With HSE06, we obtain for the (110) surface of Na2Te (space group Fm-3m) (ending in half a plane of Na2Te over Na2Te, from the bulk band edges) a CBM depth below vacuum of 2.18 eV.